Calculated properties

Task: estimate the r2SCAN+rVV10 result for Cd₂Sn₂Sb₃N in C2, no. 5.
Answer: magnetic moment per formula unit 0.00 μB

Q: What does PBE+U give for Y2MnVO6 in P21/c (remark: another spin order may be lower)?
A: The magnetic moment per formula unit is 6.0 μB.

Task: estimate the r2SCAN+D3(BJ) result for Cu₃AgBr₂Cl₆ in Cm, no. 8 (remark: doubtful: a missing or small moment may come from starting with too little spin, or none; another spin order may be lower).
Answer: magnetic moment per formula unit 2.99 μB

Q: What does vdW-DF3-opt2 give for Sr₂Te in R3̄m, no. 166?
A: The magnetic moment per formula unit is 0.00 μB.